DFT results

Q: What does DFT (r2SCAN) give for a (110) slab of ZnRuCoNb (F-43m) (ZnRuCoNb termination above ZnRuCoNb)?
A: The site-projected magnetic moment of the outermost Co atoms is 1.58 μ_B.